crystal & symmetry & theory & result \\
\hline
Ca$_{2}$N$_{2}$S & C2/c & DFT-r2SCAN & unit cell volume (Z = 4) 348.1 Å³; volume per atom 17.40 Å³ \\
NbTa$_{2}$Se$_{2}$S$_{4}$ & Cm & vdW-DF3-opt2 & unit cell volume (Z = 2) 362.2 Å³; volume per atom 20.12 Å³ \\
V$_{3}$WTi$_{4}$C$_{4}$ & R3m & DFT-HSE06 & unit cell volume (hexagonal axes) 428.9 Å³; number of formula units Z 3 \\
Pb$_{3}$Ba & R$\bar{3}$m & PET-OMat-S (machine-learned potential) & unit cell volume (hexagonal axes, Z = 9) 1254 Å³ \\